Calculations on Ba2GeSb4S10 (P4_2/mbc, no. 135) with r2SCAN+rVV10 shifted to the HSE06 gap yield a zero-frequency electronic refractive index of 2.73, a clamped-ion dielectric permittivity ε(∞) of 7.44, a refractive index n (λ = 589 nm) of 3.01, a birefringence Δn at long wavelengths of 0.122, a birefringence (λ = 589 nm) of 0.169 and a threshold energy for direct absorption of 1 per micrometer of 2.43 eV.